We ran DFT (PBEsol) on bct indium metal (+1.6% strain along the [110] axis, no transverse cell relaxation) and found that its λ is 0.910 and its electronic mean free path ℓ at 300 K is 9.475 nm. As measured, unstrained In (I4/mmm) has an electron–phonon coupling constant of 0.805 (tunnelling).
When Al4NiRhRu2 in Pmm2 (-3% strain along the [100] axis, no transverse cell relaxation) is calculated with DFT (PBEsol), the λ is 0.094 and the electronic mean free path ℓ at 300 K is 37.07 nm.